Tm (R-3m) by r2SCAN => PDOS(EF) of thulium 5d orbitals per eV per atom of Tm 0.62
CaIrSn (Pnma) by r2SCAN => PDOS(EF) of calcium 3d orbitals per eV per atom of Ca 0.29, PDOS(EF) of iridium 5d orbitals per eV per atom of Ir 0.55, PDOS(EF) of tin 5s orbitals per eV per atom of Sn 0.040, PDOS(EF) of tin 5p orbitals per eV per atom of Sn 0.53
Nb2PdSi2 (#12) by r2SCAN => PDOS(EF) of niobium 4d orbitals per eV per atom of Nb 0.39, PDOS(EF) of palladium 4d orbitals per eV per atom of Pd 0.082, PDOS(EF) of silicon 3p orbitals per eV per atom of Si 0.048
Sc6CoZn3 (#11) by r2SCAN => PDOS(EF) of scandium 3d orbitals per eV per atom of Sc 0.79, PDOS(EF) of cobalt 3d orbitals per eV per atom of Co 0.25, PDOS(EF) of zinc 3d orbitals per eV per atom of Zn 0.017
AuRhSnS3 (#63) by r2SCAN => PDOS(EF) of gold 5d orbitals per eV per atom of Au 0.19, PDOS(EF) of rhodium 4d orbitals per eV per atom of Rh 0.34, PDOS(EF) of tin 5s orbitals per eV per atom of Sn 0.084, PDOS(EF) of tin 5p orbitals per eV per atom of Sn 0.20, PDOS(EF) of sulfur 3p orbitals per eV per atom of S 0.25
VPd9Au2 (#123) by r2SCAN => PDOS(EF) of vanadium 3d orbitals per eV per atom of V 1.90, PDOS(EF) of palladium 4d orbitals per eV per atom of Pd 1.01, PDOS(EF) of gold 5d orbitals per eV per atom of Au 0.26
SrYPd10 (#47) by r2SCAN => PDOS(EF) of strontium 4d orbitals per eV per atom of Sr 0.17, PDOS(EF) of yttrium 4d orbitals per eV per atom of Y 0.23, PDOS(EF) of palladium 4d orbitals per eV per atom of Pd 0.99
Hf3IrZn2 (#164) by r2SCAN => PDOS(EF) of hafnium 5d orbitals per eV per atom of Hf 0.76, PDOS(EF) of iridium 5d orbitals per eV per atom of Ir 0.78, PDOS(EF) of zinc 3d orbitals per eV per atom of Zn 0.010